Task: estimate the r²SCAN result for high cristobalite (SiO2).
Answer: avg. Bader charge (Si) 3.38 e and avg. Bader charge (O) -1.69 e

Task: estimate the r²SCAN+rVV10 result for Rb6BaI8 (rubidium barium iodide) in #225.
Answer: avg. Bader charge (Rb) 0.83 e, avg. Bader charge (Ba) 1.50 e and avg. Bader charge (I) -0.81 e

Q: What does r²SCAN give for LaGd2Mg3Ir2Pt in Amm2?
A: The avg. Bader charge (La) is 1.31 e, the avg. Bader charge (Gd) is 1.45 e, the avg. Bader charge (Mg) is 1.44 e, the avg. Bader charge (Ir) is -2.62 e and the avg. Bader charge (Pt) is -3.29 e.

Task: estimate the r²SCAN result for Pd14InSb (palladium indium antimonide) in #123.
Answer: avg. Bader charge (Pd) -0.12 e, avg. Bader charge (In) 0.88 e and avg. Bader charge (Sb) 0.73 e

Q: What does r²SCAN give for Hf2GeN in #194?
A: The avg. Bader charge (Hf) is 1.62 e, the avg. Bader charge (Ge) is -1.24 e and the avg. Bader charge (N) is -2.00 e.

Q: What does r²SCAN give for Sr2MgPt2Al in Ibam?
A: The avg. Bader charge (Sr) is 1.31 e, the avg. Bader charge (Mg) is 1.50 e, the avg. Bader charge (Pt) is -2.92 e and the avg. Bader charge (Al) is 1.73 e.

Task: estimate the r²SCAN result for the Y-Cu-In compound Y2Cu7In3 in #10.
Answer: avg. Bader charge (Y) 1.69 e, avg. Bader charge (Cu) -0.39 e and avg. Bader charge (In) -0.22 e

Task: estimate the r²SCAN+rVV10 result for BaSrMgS3 (barium strontium magnesium sulfide) in #62.
Answer: avg. Bader charge (Ba) 1.47 e, avg. Bader charge (Sr) 1.54 e, avg. Bader charge (Mg) 1.66 e and avg. Bader charge (S) -1.56 e

Q: What does r²SCAN give for the Ti-Zn-Al compound Ti2ZnAl in #123?
A: The avg. Bader charge (Ti) is 0.91 e, the avg. Bader charge (Zn) is -1.01 e and the avg. Bader charge (Al) is -0.82 e.

Q: What does r²SCAN give for Cs2NaInF6 in Fm-3m?
A: The avg. Bader charge (Cs) is 0.92 e, the avg. Bader charge (Na) is 0.91 e, the avg. Bader charge (In) is 2.16 e and the avg. Bader charge (F) is -0.82 e.

Task: estimate the r²SCAN+rVV10 result for CsHgPuS3 (cesium mercury plutonium sulfide) in #63.
Answer: avg. Bader charge (Cs) 0.83 e, avg. Bader charge (Hg) 0.39 e, avg. Bader charge (Pu) 1.81 e and avg. Bader charge (S) -1.01 e

Task: estimate the r²SCAN result for Sr2ZrIr4Ge3 (strontium zirconium iridium germanide) in #115.
Answer: avg. Bader charge (Sr) 1.39 e, avg. Bader charge (Zr) 1.60 e, avg. Bader charge (Ir) -1.19 e and avg. Bader charge (Ge) 0.13 e

Task: estimate the r²SCAN result for LaRh3B2 (lanthanum rhodium boride) in #191.
Answer: avg. Bader charge (La) 1.49 e, avg. Bader charge (Rh) -0.41 e and avg. Bader charge (B) -0.14 e

Task: estimate the r²SCAN result for Hf2TiNi2Pt2As4 in #6.
Answer: avg. Bader charge (Hf) 1.79 e, avg. Bader charge (Ti) 1.43 e, avg. Bader charge (Ni) -0.21 e, avg. Bader charge (Pt) -0.93 e and avg. Bader charge (As) -0.68 e

Task: estimate the r²SCAN result for the Sr-Rh-Zn compound SrRhZn11 in #12.
Answer: avg. Bader charge (Sr) 1.32 e, avg. Bader charge (Rh) -0.88 e and avg. Bader charge (Zn) -0.04 e

Q: What does r²SCAN+rVV10 give for Rb2TlTcI8 (rubidium thallium technetium iodide) in #10?
A: The avg. Bader charge (Rb) is 0.82 e, the avg. Bader charge (Tl) is 0.71 e, the avg. Bader charge (Tc) is 0.98 e and the avg. Bader charge (I) is -0.42 e.